Simulation summary

Li4Y3VO8 (#5) by HSE06 -> maximum absolute site-projected moment within V spheres 1.57 Bohr magnetons
CaMo(PO4)2 (#12) by HSE06 -> maximum absolute site-projected moment within Mo spheres 1.08 Bohr magnetons
NiGeO3 (R-3) by HSE06 -> maximum absolute site-projected moment within Ni spheres 1.71 Bohr magnetons
Fe2(TeO3)3 (Pnma) by HSE06 -> maximum absolute site-projected moment within Fe spheres 3.97 Bohr magnetons, maximum absolute site-projected moment within O spheres 0.12 Bohr magnetons [expt.: Fe2(TeO3)3 (phase not stated): ordered moment = 4.6 μB (for Fe, helical structure, plane normal along c, neutron diffraction)]
CuPdO3 (#2) by HSE06 -> maximum absolute site-projected moment within Cu spheres 0.73 Bohr magnetons
ZnCoGeO4 (#91) by HSE06 -> maximum absolute site-projected moment within Co spheres 2.53 Bohr magnetons
InVBr2F (#123) by HSE06 -> maximum absolute site-projected moment within V spheres 2.21 Bohr magnetons
PbPdF5 (#15) by HSE06 -> maximum absolute site-projected moment within Pd spheres 0.58 Bohr magnetons
FrFe2Cl6 (C2) by HSE06 -> maximum absolute site-projected moment within Fe spheres 3.91 Bohr magnetons, maximum absolute site-projected moment within Cl spheres 0.17 Bohr magnetons
Sr2YCu2MnO7 (#46) by HSE06 -> maximum absolute site-projected moment within Mn spheres 3.21 Bohr magnetons, maximum absolute site-projected moment within Cu spheres 0.68 Bohr magnetons
C10H16CaCuO10 (#2) by HSE06 -> maximum absolute site-projected moment within Cu spheres 0.74 Bohr magnetons
Na2AgHgF8 (#2) by HSE06 -> maximum absolute site-projected moment within Hg spheres 0.35 Bohr magnetons, maximum absolute site-projected moment within F spheres 0.17 Bohr magnetons
FeVO4·H2O (#2) by HSE06 -> maximum absolute site-projected moment within Fe spheres 4.03 Bohr magnetons
SrYIrO6 (P-31c) by HSE06 -> maximum absolute site-projected moment within Ir spheres 0.80 Bohr magnetons, maximum absolute site-projected moment within O spheres 0.12 Bohr magnetons
Rb4(O2)Br3 (C2/c) by HSE06 -> maximum absolute site-projected moment within O spheres 0.31 Bohr magnetons
Mn6TiO12 (#2) by HSE06 -> maximum absolute site-projected moment within Mn spheres 3.32 Bohr magnetons
C12H12Br4CuN2 (#2) by HSE06 -> maximum absolute site-projected moment within Cu spheres 0.61 Bohr magnetons
NiRhBO5 (#2) by HSE06 -> maximum absolute site-projected moment within Ni spheres 1.62 Bohr magnetons, maximum absolute site-projected moment within Rh spheres 0.78 Bohr magnetons, maximum absolute site-projected moment within O spheres 0.32 Bohr magnetons
K2MgRh2O6 (#148) by HSE06 -> maximum absolute site-projected moment within Rh spheres 0.62 Bohr magnetons
Na3CoPd3O8 (C2/m) by HSE06 -> maximum absolute site-projected moment within Co spheres 2.61 Bohr magnetons, maximum absolute site-projected moment within Pd spheres 0.58 Bohr magnetons, maximum absolute site-projected moment within O spheres 0.14 Bohr magnetons
C10H8N2O8Se2V2 (#2) by HSE06 -> maximum absolute site-projected moment within V spheres 0.69 Bohr magnetons
KLiBiF6 (#163) by HSE06 -> maximum absolute site-projected moment within Bi spheres 0.15 Bohr magnetons, maximum absolute site-projected moment within F spheres 0.12 Bohr magnetons
K2F3 (#74) by HSE06 -> maximum absolute site-projected moment within F spheres 0.48 Bohr magnetons
Mg2FeRuO6 (#146) by HSE06 -> maximum absolute site-projected moment within Fe spheres 3.92 Bohr magnetons, maximum absolute site-projected moment within Ru spheres 1.56 Bohr magnetons, maximum absolute site-projected moment within O spheres 0.10 Bohr magnetons
Li2FeO3 (C2/m) by HSE06 -> maximum absolute site-projected moment within Fe spheres 3.24 Bohr magnetons
HgCrCl2 (#12) by HSE06 -> maximum absolute site-projected moment within Cr spheres 3.31 Bohr magnetons
RbScVCl6 (#163) by HSE06 -> maximum absolute site-projected moment within V spheres 2.50 Bohr magnetons
RbCrMo2O8 (#164) by HSE06 -> maximum absolute site-projected moment within Cr spheres 2.40 Bohr magnetons
Cr2V2OF6 (#227) by HSE06 -> maximum absolute site-projected moment within Cr spheres 3.40 Bohr magnetons, maximum absolute site-projected moment within V spheres 2.20 Bohr magnetons
Ag3Pd3GaO8 (#12) by HSE06 -> maximum absolute site-projected moment within Pd spheres 0.59 Bohr magnetons, maximum absolute site-projected moment within O spheres 0.15 Bohr magnetons
CaMnF6 (#225) by HSE06 -> maximum absolute site-projected moment within Mn spheres 2.51 Bohr magnetons
Sr2RhTiO6 (#225) by HSE06 -> maximum absolute site-projected moment within Rh spheres 0.48 Bohr magnetons